Compound, Symmetry, Functional, Result
Hf3ZrO8 (hafnium zirconium oxide), "Pmm2, no. 25", PET-MAD-S 1.6 (machine-learned potential), volume of the conventional unit cell 133.9 Å³; number of formula units Z 1; volume per atom 11.15 Å³
Hf2C (hafnium carbide), "Fd-3m, no. 227", DFT (r2SCAN), volume of the conventional unit cell 786.3 Å³; number of formula units Z 16
CaRhH (calcium rhodium hydride), "P4/mmm, no. 123", DFT (r2SCAN), volume of the conventional unit cell (Z = 1) 42.90 Å³
CaTiO2Cl2, "Pmm2, no. 25", PBE+D3(BJ), volume of the conventional unit cell (6 atoms) 110.1 Å³